Computed values

formula  space group  case  functional  remark  result
ordered Mg₀.₅Cd₀.₅Se  P4̄m2, no. 115  point defect Se_{Cd}  r²SCAN+rVV10 with HSE06 band edges  -  PL FWHM (300 K, electron capture, initial charge +1) 0.44 eV
Zr₃La₄O₁₂  P1, no. 1  point defect Hf_{La}, Wyckoff position 1a (0.56, 0.09, 0.26)  r²SCAN with HSE06 band edges  -  emission FWHM at 300 K for hole capture in charge state 0 0.59 eV
cubic K₂CsSb  -  point defect V_{Sb}  r²SCAN+rVV10 with HSE06 band edges  -  PL FWHM (300 K, electron capture, initial charge +2) 0.31 eV
sillenite Bi₁₂GeO₂₀  -  point defect N_{O}, 8c (0.3, 0.3, 0.3)  r²SCAN with HSE06 band edges  further charges may be stable  PL FWHM (300 K, electron capture, initial charge 0) 0.58 eV
CdErCsTe₃  Cmcm, no. 63  point defect Ba_{Cs}  r²SCAN+rVV10 with HSE06 band edges  -  emission FWHM at 300 K for hole capture in charge state -1 0.44 eV
ordered Hf₀.₇₅Ti₀.₂₅O₂  P1̄, no. 2  point defect N_{O}, site multiplicity 2, Wyckoff letter i, coordinates 0.04, 0.03, 0.62  r²SCAN with HSE06 band edges  further charges may be stable  PL FWHM (300 K, electron capture, initial charge 0) 0.70 eV
AlZnAgF₆  P3̄1c, no. 163  point defect In_{Zn}  r²SCAN with HSE06 band edges  further charges may be stable  emission FWHM at 300 K for hole capture in charge state -1 0.70 eV
In₂C₃N₆  R3̄c, no. 167  point defect Si_{N}  r²SCAN with HSE06 band edges  further charges may be stable  emission FWHM at 300 K for hole capture in charge state -1 0.55 eV
In₂BaSe₄  Fddd, no. 70  point defect Tm_{In}, 32h site at (0.09, 0.3, 0.25)  r²SCAN+rVV10 with HSE06 band edges  -  emission FWHM at 300 K for hole capture in charge state -2 0.39 eV
ordered Mg₀.₇₅Zn₀.₂₅O  P4̄3m, no. 215  point defect V_{O}  r²SCAN with HSE06 band edges  further charges may be stable  PL FWHM (300 K, electron capture, initial charge +2) 0.61 eV
Li₂O  Fm3̄m, no. 225  point defect Zn_{Li}  r²SCAN with HSE06 band edges  -  emission FWHM at 300 K for hole capture in charge state 0 0.81 eV
TaMgLaSrO₆  Pc, no. 7  point defect Co_{Mg}  r²SCAN with HSE06 band edges  further charges may be stable  PL FWHM (300 K, electron capture, initial charge +2) 0.55 eV
NbS₄  C2/c, no. 15  point defect As_{S}, frac. coords [0.25, 0.44, 0.56], Wyckoff symbol 8f  r²SCAN+rVV10 with HSE06 band edges  -  PL FWHM (300 K, electron capture, initial charge 0) 0.19 eV
Ca₂BiO₆As  Cmc2₁, no. 36  point defect Si_{As}  r²SCAN with HSE06 band edges  further charges may be stable  PL FWHM (300 K, electron capture, initial charge 0) 0.70 eV
BiF₅  I4/m, no. 87  point defect Sb_{Bi}  r²SCAN+rVV10 with HSE06 band edges  -  PL FWHM (300 K, electron capture, initial charge +1) 0.79 eV
K₃OI  Pm3̄m, no. 221  point defect V_{I}  r²SCAN+rVV10 with HSE06 band edges  -  PL FWHM (300 K, electron capture, initial charge +1) 0.45 eV
TaSr₂N₃  Cmc2₁, no. 36  point defect Nᵢ  r²SCAN with HSE06 band edges  -  emission FWHM at 300 K for hole capture in charge state -1 0.59 eV
BaZnF4  Cmc21  Zn vacancy  r²SCAN with HSE06 band edges  further charges may be stable  PL FWHM (300 K, electron capture, initial charge -1) 0.82 eV
CaLi₂GeO₄  I4̄2m, no. 121  point defect Li_{Ge}  r²SCAN with HSE06 band edges  -  PL FWHM (300 K, electron capture, initial charge -2) 0.70 eV
Lu₄Ba₃O₉  R3, no. 146  point defect V_{O}, site multiplicity 9, Wyckoff letter b, coordinates 0.0, 0.54, 0.58  DD-RSH-CAM  further charges may be stable  emission FWHM at 300 K for hole capture in charge state +1 0.63 eV
ordered In₀.₂₅Ga₁.₇₅O₃  P1̄, no. 2  point defect Mg_{Ga}, site multiplicity 2, Wyckoff letter i, coordinates 0.28, 0.04, 0.04  r²SCAN with HSE06 band edges  further charges may be stable  PL FWHM (300 K, electron capture, initial charge 0) 0.67 eV
Zn₂CaAs₂  P3̄m1, no. 164  point defect Zn_{Ca}  r²SCAN with HSE06 band edges  -  emission FWHM at 300 K for hole capture in charge state -1 0.31 eV
Ga₄Sr₃O₉  P1̄, no. 2  point defect Li_{Sr}, site multiplicity 2, Wyckoff letter i, coordinates 0.06, 0.05, 0.19  r²SCAN with HSE06 band edges  -  PL FWHM (300 K, electron capture, initial charge 0) 0.64 eV
cubic InP  F4̄3m, no. 216  point defect Sr_{In}  DD-RSH-CAM  -  PL FWHM (300 K, electron capture, initial charge 0) 0.30 eV
Be₂PN₃  Cmc2₁, no. 36  point defect V_{Be}  r²SCAN with HSE06 band edges  -  PL FWHM (300 K, electron capture, initial charge -1) 0.73 eV
Ca₃SbBO₃  P6₃/mmc, no. 194  point defect Be_{B}  r²SCAN with HSE06 band edges  further charges may be stable  PL FWHM (300 K, electron capture, initial charge 0) 0.35 eV
BaGeSi₃O₉  P6̄c2, no. 188  point defect Sb_{Ge}  r²SCAN with HSE06 band edges  -  emission FWHM at 300 K for hole capture in charge state -1 0.83 eV
6H-SiC  P63mc  C vacancy, site 2b at 1/3 2/3 0.04  HSE06  further charges may be stable  emission FWHM at 300 K for hole capture in charge state +1 0.51 eV
Al₂GaP₃  Cc, no. 9  point defect P_{Ga}  r²SCAN with HSE06 band edges  -  emission FWHM at 300 K for hole capture in charge state +1 0.32 eV
Ga₄Y₂Sr₆O₁₅  C2, no. 5  point defect Y_{Ga}, 4c (0.01, 0.51, 0.23)  r²SCAN with HSE06 band edges  -  PL FWHM (300 K, electron capture, initial charge +1) 0.75 eV
Ta2Pd3Se8  Pbam  Pd vacancy, site 2a at 0 0 0  r²SCAN with HSE06 band edges  -  PL FWHM (300 K, electron capture, initial charge +1) 0.30 eV
w-BN  P63mc  interstitial H  r²SCAN with HSE06 band edges  further charges may be stable  emission FWHM at 300 K for hole capture in charge state -1 1.01 eV